DFT-r2SCAN predicts that BaO3 [Aea2, #41] has a cell volume V (16 atoms) of 267.8 Å³.